Simulation summary

Q: What does DFT (r2SCAN) give for Rb2NaAlO3 in C2/m?
A: The unit cell volume is 482.7 Å³, the number of formula units Z is 4 and the volume per atom is 17.24 Å³.

Q: What does GAM give for WMoRhAg in Pmmm?
A: The cell volume V is 62.67 Å³, the number of atoms in the cell is 4 and the volume per atom is 15.67 Å³.

Task: estimate the PBE0 result for Zn2Hg2SSeTe2 in No. 42.
Answer: cell volume 896.9 Å³, number of formula units Z 4 and volume per atom 28.03 Å³

Q: What does r²SCAN+D3(BJ)+SOC give for ordered Ta0.875Nb0.125N in No. 187?
A: The volume of the conventional unit cell (16 atoms) is 167.9 Å³ and the volume per atom is 10.49 Å³.

Q: What does DFT (r2SCAN) give for LaAg5In2 in No. 11?
A: The conventional cell volume (32 atoms) is 678.4 Å³.

Task: estimate the r²SCAN+rVV10 result for La2Y2O in No. 123.
Answer: unit-cell volume 132.5 Å³, number of atoms in the cell 5 and volume per atom 26.50 Å³

Task: estimate the r²SCAN+rVV10 result for alpha-BaCu2Se2.
Answer: cell volume (20 atoms) 425.8 Å³

Task: estimate the PET-OMat-S (machine-learned potential) result for Ni2CoSn in No. 225.
Answer: volume of the conventional unit cell (16 atoms) 209.9 Å³ and volume per atom 13.12 Å³

Q: What does DFT (PBEsol) give for Ir2Co2NiAl5 in No. 10?
A: The unit cell volume is 122.6 Å³ and the number of formula units Z is 1.

Task: estimate the rSCAN result for HfNb3C4 in No. 221.
Answer: unit-cell volume (8 atoms) 92.75 Å³

Task: estimate the DFT (LDA) result for Sc5Ti4N7 in No. 12.
Answer: conventional cell volume (32 atoms) 365.8 Å³ and volume per atom 11.43 Å³

Task: estimate the DFT (PBEsol) result for ThAl2 in No. 191.
Answer: unit cell volume 68.43 Å³ and number of atoms in the cell 3

Task: estimate the hybrid DFT (HSE06) result for Hf4NiPd7Sn4 in P-43m.
Answer: unit cell volume 277.6 Å³ and number of formula units Z 1

Q: What does DFT (r2SCAN) give for Hf8InGaC4Te2 in Imm2?
A: The conventional cell volume is 549.8 Å³ and the number of atoms in the cell is 32.

Task: estimate the DFT (r2SCAN) result for SrSbO2Te in No. 63.
Answer: unit cell volume 456.4 Å³ and number of atoms in the cell 20

Task: estimate the MACE-MPA-0 (machine-learned potential) result for TiVSi4 in Amm2.
Answer: conventional cell volume (12 atoms) 161.9 Å³ and volume per atom 13.49 Å³

Q: What does DFT (r2SCAN) give for Pb2Cd3HgSe2Te4 in No. 8?
A: The unit-cell volume is 801.9 Å³ and the number of formula units Z is 2.

Q: What does hybrid DFT (HSE06) give for KCuH2 in No. 122?
A: The conventional cell volume (Z = 4) is 219.8 Å³.

Q: What does DFT (r2SCAN) give for Ca2CrO3 in No. 71?
A: The cell volume (Z = 2) is 152.4 Å³.

Q: What does DFT (r2SCAN) give for Li2Ni6RhH9 in No. 162?
A: The cell volume V (Z = 1) is 118.3 Å³.

Q: What does MACE-MPA-0 (machine-learned potential) give for Ca2RuPdZn in Imm2?
A: The volume of the unit cell is 213.2 Å³ and the number of formula units Z is 2.

Q: What does hybrid DFT (HSE06) give for TaMo3Ir8Co4 in No. 8?
A: The unit cell volume is 428.1 Å³ and the number of formula units Z is 2.

Task: estimate the PET-MAD-S 1.6+D3(BJ) (machine-learned potential) result for Zn3Sb6Se2S in No. 8.
Answer: volume of the conventional unit cell 667.1 Å³, number of atoms in the cell 24 and volume per atom 27.79 Å³

Q: What does RPBE give for MnFePt6 in No. 123?
A: The cell volume V is 123.0 Å³ and the number of formula units Z is 1.

Task: estimate the DFT (LDA) result for MgCd2ZnTe4 in No. 38.
Answer: conventional cell volume (16 atoms) 501.9 Å³ and volume per atom 31.37 Å³

Q: What does PET-OMat-S+D3(BJ) (machine-learned potential) give for cubic cesium tin bromide in No. 221?
A: The unit cell volume is 197.3 Å³ and the number of atoms in the cell is 5.

Task: estimate the HSE06+D3 result for Bi3InSe6 in No. 160.
Answer: cell volume (hexagonal axes) 793.5 Å³ and number of formula units Z 3

Task: estimate the r²SCAN+rVV10 result for Ni2Ta9S6 in No. 189.
Answer: cell volume V (Z = 1) 298.7 Å³

Q: What does SevenNet-0 (machine-learned potential) give for Ba2ThCu2Se5 in No. 12?
A: The conventional cell volume is 543.1 Å³, the number of formula units Z is 2 and the volume per atom is 27.16 Å³.

Q: What does DFT (LDA) give for Bi2Mo2O9 in P21/c?
A: The unit cell volume is 1456 Å³, the number of atoms in the cell is 104 and the volume per atom is 14.00 Å³.

Task: estimate the DFT (r2SCAN) result for V4O5 in I4/m.
Answer: unit cell volume 180.4 Å³, number of atoms in the cell 18 and volume per atom 10.02 Å³

Task: estimate the DFT (PBEsol) result for ScInAlGaO6 in R3.
Answer: cell volume V (hexagonal axes, 30 atoms) 318.4 Å³